DFT results

1. C13H14Cl2F6N3P in #2: r2SCAN+rVV10 electric field gradient (EFG) Vzz at phosphorus nuclei -0.52 ×10²¹ V/m², P-site field-gradient asymmetry parameter 0.10
2. VSb2 in #140: r2SCAN electric field gradient (EFG) Vzz at vanadium nuclei -1.52 ×10²¹ V/m², V-site field-gradient asymmetry parameter 0.00, unsigned quadrupole coupling constant (QCC) of V 1.91 MHz, highest V NQR frequency 0.409 MHz, electric field gradient (EFG) Vzz at antimony nuclei 10.1 ×10²¹ V/m², Sb-site field-gradient asymmetry parameter 0.48
3. Ca2SnAs2 in #127: r2SCAN+rVV10 electric field gradient (EFG) Vzz at calcium nuclei 2.15 ×10²¹ V/m², Ca-site field-gradient asymmetry parameter 0.58, unsigned quadrupole coupling constant (QCC) of Ca 2.12 MHz, highest Ca NQR frequency 0.439 MHz, electric field gradient (EFG) Vzz at tin nuclei -8.40 ×10²¹ V/m², Sn-site field-gradient asymmetry parameter 0.00
4. Zr2TiNi3PdAs4 in #6: r2SCAN electric field gradient (EFG) Vzz at titanium nuclei 3.49 ×10²¹ V/m², Ti-site field-gradient asymmetry parameter 0.90, unsigned quadrupole coupling constant (QCC) of Ti 20.8 MHz, highest Ti NQR frequency 4.08 MHz
5. Ti2Ni2Ga in #136: r2SCAN electric field gradient (EFG) Vzz at nickel nuclei 2.82 ×10²¹ V/m², Ni-site field-gradient asymmetry parameter 0.60, unsigned quadrupole coupling constant (QCC) of Ni 11.0 MHz, highest Ni NQR frequency 5.83 MHz, electric field gradient (EFG) Vzz at gallium nuclei 7.16 ×10²¹ V/m², Ga-site field-gradient asymmetry parameter 0.00
6. Hf3Cu4Ge2 in #189: r2SCAN electric field gradient (EFG) Vzz at hafnium nuclei -6.77 ×10²¹ V/m², Hf-site field-gradient asymmetry parameter 0.72, unsigned quadrupole coupling constant (QCC) of Hf 551 MHz, highest Hf NQR frequency 112 MHz, electric field gradient (EFG) Vzz at germanium nuclei -4.17 ×10²¹ V/m², Ge-site field-gradient asymmetry parameter 0.00
7. Ca3La2Pd2 in #12: r2SCAN electric field gradient (EFG) Vzz at lanthanum nuclei 3.45 ×10²¹ V/m², La-site field-gradient asymmetry parameter 0.50, unsigned quadrupole coupling constant (QCC) of La 17.2 MHz, highest La NQR frequency 3.59 MHz, electric field gradient (EFG) Vzz at palladium nuclei -11.4 ×10²¹ V/m², Pd-site field-gradient asymmetry parameter 0.47
8. Ni3SnSe2S2 in #5: r2SCAN electric field gradient (EFG) Vzz at tin nuclei 2.93 ×10²¹ V/m², Sn-site field-gradient asymmetry parameter 0.13, electric field gradient (EFG) Vzz at selenium nuclei 21.5 ×10²¹ V/m², Se-site field-gradient asymmetry parameter 0.20, electric field gradient (EFG) Vzz at sulfur nuclei 9.09 ×10²¹ V/m², S-site field-gradient asymmetry parameter 0.23
9. IrPtGa2 in #123: r2SCAN electric field gradient (EFG) Vzz at gallium nuclei -2.24 ×10²¹ V/m², Ga-site field-gradient asymmetry parameter 0.00, unsigned quadrupole coupling constant (QCC) of Ga 9.27 MHz, highest Ga NQR frequency 4.64 MHz
10. HfZr2NiIr2Ga3 in #38: r2SCAN electric field gradient (EFG) Vzz at zirconium nuclei 6.46 ×10²¹ V/m², Zr-site field-gradient asymmetry parameter 0.39
11. Y3RuGa in #69: r2SCAN electric field gradient (EFG) Vzz at ruthenium nuclei -11.4 ×10²¹ V/m², Ru-site field-gradient asymmetry parameter 0.27, unsigned quadrupole coupling constant (QCC) of Ru 126 MHz, highest Ru NQR frequency 37.4 MHz, electric field gradient (EFG) Vzz at gallium nuclei 3.65 ×10²¹ V/m², Ga-site field-gradient asymmetry parameter 0.87
12. SrRuO4 in #141: r2SCAN electric field gradient (EFG) Vzz at strontium nuclei 1.06 ×10²¹ V/m², Sr-site field-gradient asymmetry parameter 0.00, unsigned quadrupole coupling constant (QCC) of Sr 7.79 MHz, highest Sr NQR frequency 1.30 MHz, electric field gradient (EFG) Vzz at ruthenium nuclei -5.54 ×10²¹ V/m², Ru-site field-gradient asymmetry parameter 0.00
13. Cs4Rb2BiAs in P-6m2: r2SCAN+rVV10 electric field gradient (EFG) Vzz at bismuth nuclei 6.89 ×10²¹ V/m², Bi-site field-gradient asymmetry parameter 0.00, unsigned quadrupole coupling constant (QCC) of Bi 70.3 MHz, highest Bi NQR frequency 11.7 MHz, electric field gradient (EFG) Vzz at arsenic nuclei -1.36 ×10²¹ V/m², As-site field-gradient asymmetry parameter 0.00
14. Ni4Pt15Cu in #123: r2SCAN electric field gradient (EFG) Vzz at copper nuclei 0.30 ×10²¹ V/m², Cu-site field-gradient asymmetry parameter 0.00, unsigned quadrupole coupling constant (QCC) of Cu 1.60 MHz, highest Cu NQR frequency 0.800 MHz
15. Ba2La2Cu2Ti2O11 in #123: r2SCAN+U electric field gradient (EFG) Vzz at barium nuclei 3.69 ×10²¹ V/m², Ba-site field-gradient asymmetry parameter 0.00, unsigned quadrupole coupling constant (QCC) of Ba 21.0 MHz, highest Ba NQR frequency 10.5 MHz, electric field gradient (EFG) Vzz at copper nuclei -11.5 ×10²¹ V/m², Cu-site field-gradient asymmetry parameter 0.00
16. 3R-AgNiO2: r2SCAN+U electric field gradient (EFG) Vzz at oxygen nuclei 1.80 ×10²¹ V/m², O-site field-gradient asymmetry parameter 0.00, unsigned quadrupole coupling constant (QCC) of O 1.11 MHz, highest O NQR frequency 0.334 MHz